DFT results

Al2GaInO6 (R3m), Zn_In, 1 in 4
functional: r²SCAN
lattice constant a: 3.139 Å
c-axis lattice parameter: 35.70 Å
mean dopant–neighbour distance over the 6 closest atoms: 2.078 Å
per-atom volume change ΔV/V0: -1.346 %

In2PdBa3 (C2/c)
functional: r²SCAN
net magnetization: 0.0 μ_B/atom

Nb2Bi2BaO9 (I4/mmm), hole carriers
functional: r²SCAN+SOC
Seebeck coefficient S at T = 900 K and doping concentration 1e+18 cm⁻³: 771 μV/K
Seebeck coefficient S at T = 900 K and doping concentration 1e+19 cm⁻³: 572 μV/K
Seebeck coefficient S at T = 900 K and doping concentration 1e+20 cm⁻³: 375 μV/K
Seebeck coefficient S at T = 900 K and doping concentration 1e+21 cm⁻³: 183 μV/K

RhZnF6 (P3)
functional: SevenNet-0 (machine-learned potential)
heat of formation: -1.7 eV atom⁻¹

InScN (R-3m)
functional: HSE
heat of formation: -1.0 eV atom⁻¹

Sn3P4O14 (P-1)
functional: r²SCAN+rVV10
elastic stiffness constant C11: 132 GPa
elastic stiffness constant C12: 37.4 GPa
elastic stiffness constant C13: 21.0 GPa
elastic stiffness constant C22: 90.0 GPa
elastic stiffness constant C23: 17.5 GPa
elastic stiffness constant C33: 77.3 GPa

Hg2LiK3F9 (P-3m1)
functional: HSE
theoretical band gap: 0.0 eV

YRb3F7 (Cm)
functional: r²SCAN shifted to the HSE06 gap
n∞: 1.45
high-frequency dielectric constant: 2.11
index of refraction n for 589 nm light: 1.48
long-wavelength Δn: 0.114
Δn(589 nm): 0.146
constringence: 17